Simulation summary

- ordered Ba0.5Ca0.5O in Pnma: DFT (r2SCAN) vibrational entropy S_vib at T = 50 K 4.8 J/(mol K), vibrational entropy S_vib at T = 100 K 16.0 J/(mol K), vibrational entropy S_vib at T = 200 K 37.6 J/(mol K), vibrational entropy S_vib at T = 298 K 54.2 J/(mol K), vibrational entropy S_vib at T = 600 K 86.8 J/(mol K), vibrational entropy S_vib at T = 1000 K 111.8 J/(mol K)
- MoFe3 in Pm-3m: PBEsol+DMFT electronic specific-heat coefficient γ 24.996 mJ/(mol K²)
- CsCo2P2 in I4/mmm: PBEsol+DMFT electronic specific-heat coefficient γ 5.715 mJ/(mol K²)
- Y3IrAl3GeSi in P-6: DFT (r2SCAN) hull distance 0.0 meV per atom, cohesive energy 5.27 eV atom⁻¹, DOS(E_F) 0.24 per eV per atom, γ_bare 5.13 mJ/(mol K²), ρ 6.06 g/cm³, formation energy with SOC -0.956 eV atom⁻¹
- LuNiGa in Pnma: DFT (r2SCAN) hull distance 0.0 meV per atom, cohesive energy 4.61 eV atom⁻¹, DOS(E_F) 0.55 per eV per atom, γ_bare 3.87 mJ/(mol K²), ρ 10.01 g/cm³
- V5FeRu6 in Cmmm: DFT (r2SCAN) hull distance 14 meV per atom, cohesive energy 5.76 eV atom⁻¹, DOS(E_F) 0.89 per eV per atom, γ_bare 25.1 mJ/(mol K²), ρ 9.50 g/cm³
- ScZr5 in Cm: DFT (r2SCAN) hull distance 20 meV per atom, cohesive energy 5.41 eV atom⁻¹, DOS(E_F) 0.66 per eV per atom, γ_bare 9.36 mJ/(mol K²), ρ 5.89 g/cm³
- Cu2SiSe3 in Imm2: DFT (r2SCAN) hull distance 27 meV per atom, cohesive energy 3.69 eV atom⁻¹, DOS(E_F) 0.05 per eV per atom, γ_bare 0.78 mJ/(mol K²), ρ 5.24 g/cm³ [experiment: Cu2SiSe3 (β, monoclinic, Cc): density 5.237 g/cm³ (X-ray density)]
- PtSi3 in P-3m1: PET-MAD, harmonic, at constant volume, on a structure that the potential relaxed and DFT didn't lattice specific heat C_v at 298 K (harmonic phonons, ML potential) 86.0 J/(mol K)
- MgGaAlTe4 in I-4: r2SCAN+rVV10 C_V,m at 50 K 70.7 J/(mol K), C_V,m at 100 K 116.9 J/(mol K), C_V,m at 200 K 153.3 J/(mol K), C_V,m at 298 K 164.5 J/(mol K), C_V,m at 600 K 172.2 J/(mol K), C_V,m at 1000 K 173.6 J/(mol K)
- ZrNb2MoB4 in R-3m: PBEsol+DMFT electronic specific-heat coefficient γ 5.912 mJ/(mol K²)
- LiEuO2 in Pnma: DFT (r2SCAN) C_V,m at 50 K 13.6 J/(mol K), C_V,m at 100 K 35.6 J/(mol K), C_V,m at 200 K 67.2 J/(mol K), C_V,m at 298 K 82.0 J/(mol K), C_V,m at 600 K 94.4 J/(mol K), C_V,m at 1000 K 98.0 J/(mol K)